Simulation summary

| formula | space group | system | method | result |
|---|---|---|---|---|
| F8RhSr2(010) slab | C2/m | terminated by 2 F over Sr2RhF4 | r²SCAN | local magnetic moment of the topmost Rh atoms 0.58 Bohr magnetons |
| CaMnO6Si2(010) slab | C2/c | terminated by 2 O over Ca | r2SCAN+U | local magnetic moment of the topmost Mn atoms 4.01 Bohr magnetons |
| paramontroseite vanadium dioxide(100) slab | Pnma | terminated by O over V | r²SCAN | local magnetic moment of the topmost V atoms 0.64 Bohr magnetons |
| MgNi2O3(101) slab | Immm | terminated by NiO over MgO | r2SCAN+U | local magnetic moment of the topmost Ni atoms 1.59 Bohr magnetons |
| juangodoyite C2CuNa2O6(001) slab | P21/c | terminated by NaO over CO | r²SCAN | local magnetic moment of the topmost Cu atoms 0.62 Bohr magnetons |
| Rh2VZn(001) slab | Pmmm | terminated by half a layer of Zn over Rh | r²SCAN | local magnetic moment of the topmost V atoms 0.92 Bohr magnetons |
| O5PSnV(001) slab | P-1 | terminated by SnO over O | r2SCAN+U | local magnetic moment of the topmost V atoms 1.41 Bohr magnetons |
| Zr2Co2In | P4/mbm | (100) surface, ending in Zr over Co | r²SCAN | local magnetic moment of the topmost Co atoms 1.53 Bohr magnetons |
| Ca3Cl2Fe2O5(105) slab | I4/mmm | terminated by half a layer of Ca over O | r2SCAN+U+rVV10 | local magnetic moment of the topmost Fe atoms 3.65 Bohr magnetons |
| CoNi8(100) slab | I4/mmm | terminated by 3 Ni over CoNi2 | r²SCAN | local magnetic moment of the topmost Ni atoms 0.95 Bohr magnetons; local magnetic moment of the topmost Co atoms 2.09 Bohr magnetons |
| ZnNi2O3(O2) | C2/m | (100) surface, ending in Zn over O | r²SCAN | local magnetic moment of the topmost Ni atoms 0.62 Bohr magnetons |
| Ca3Mn2O7(100) slab | Cmc21 | terminated by O over Ca | r2SCAN+U | local magnetic moment of the topmost Mn atoms 2.53 Bohr magnetons |
| Heusler MnRh2Sn(110) slab | Fm-3m | terminated by MnRh2Sn over MnRh2Sn | r²SCAN | local magnetic moment of the topmost Rh atoms 0.25 Bohr magnetons; local magnetic moment of the topmost Mn atoms 4.23 Bohr magnetons |
| O5Ru2(100) slab | C2/c | terminated by O over Ru | r²SCAN | local magnetic moment of the topmost Ru atoms 0.81 Bohr magnetons |